Calculated properties

When Li4AgAu3Te4 in C2/m is calculated with r2SCAN (remark: doubtful: it relaxed to a cell whose proportions differ from the given one's by over 8%), the unit cell volume (24 atoms) is 644.9 Å³ and the volume per atom is 26.87 Å³.